Calculated properties

compound, space group, method, result
TlSr2CoO5, Cmc21, r²SCAN+U, conventional cell volume (Z = 4) 505.1 Å³
Al3GaSe6, Cm, HSE, cell volume V 560.4 Å³; number of formula units Z 2; volume per atom 28.02 Å³
ordered Ge0.5Sn0.5O2, C2, GGA-PBEsol, volume of the conventional unit cell 456.8 Å³; number of atoms in the cell 24
Sr2HfTiO6, P4/mmm, GGA-PBE, conventional cell volume (10 atoms) 132.1 Å³
HfWGe2Si2, P4mm, r²SCAN, conventional cell volume 92.67 Å³; number of formula units Z 1
ZrTaN, P4/nmm, r²SCAN, unit cell volume 170.5 Å³; number of atoms in the cell 12
Ta3Ru2, Cmmm, r²SCAN, volume of the unit cell (Z = 4) 322.2 Å³
C8H6I4, P-1, PET-OMAD-S+D3(BJ) (machine-learned potential), unit cell volume 271.5 Å³; number of formula units Z 1